According to PBEsol, Sr4Co5Pd3Sn2Ge6 (space group Fmm2) (remark: doubtful; another spin order may be lower) has a total magnetic moment per formula unit of 1.65 μ_B.
According to PBEsol+SOC, SrReF₆ (space group R3̄, no. 148) (remark: other calculations of this phase find no net moment) has a total magnetic moment per formula unit of 2.89 μ_B.
At the r²SCAN+rVV10 level, SnSiO₂F₄ (space group P1̄, no. 2) shows a total magnetic moment per formula unit of 0.00 μ_B.
According to r2SCAN, LaPtSb (space group F4̄3m, no. 216) has a total magnetic moment per formula unit of 0.00 μ_B.
According to r²SCAN+rVV10, alpha-Bi₄(P₂Se₆)₃ has a total magnetic moment per formula unit of 0.00 μ_B.
According to OFR2, Fe₅Co₃B₈ (space group Cm, no. 8) (remark: another spin order may be lower) has a total magnetic moment per formula unit of 6.03 μ_B.
According to r²SCAN+U, NiTiTeO₆ (space group P3̄1c, no. 163) has a total magnetic moment per formula unit of 0.00 μ_B.
According to LDA (VWN), FeMn (space group Pm3̄m, no. 221) (remark: doubtful: the result may owe much to the strain of another method's geometry; other calculations of this phase find no net moment) has a total magnetic moment per formula unit of 3.21 μ_B.